Computed values

* monoclinic AsSe2 (space group P21), temperature: 600, carriers: holes, doping: 19: AMSET, without screening, in r2SCAN with spin-orbit coupling μh (AMSET, 600 K) 6 cm2/V·s, S (AMSET, p = 10¹⁹ cm⁻³, T = 600 K) 502 uV/K, AMSET power factor S²σ at optimal hole doping at 600 K 8.4 μW/(cm K²)
* rhombohedral ZnInAsTe (space group R3m): AMSET without the carriers' screening of phonons (r2SCAN's bands fitted to HSE06's, with spin-orbit coupling) μh (AMSET, 600 K) 61 cm2/V·s, AMSET power factor S²σ at optimal hole doping at 600 K 20.4 μW/(cm K²), S (AMSET, p = 10¹⁹ cm⁻³, T = 600 K) 354 uV/K, p-type zT_max at 600 K for an assumed κ_lat 0.74, hole mobility μh at 600 K along the second-highest-mobility axis (AMSET) 61 cm2/V·s, intrinsic hole–polar-phonon scattering rate at 600 K 55.4 per ps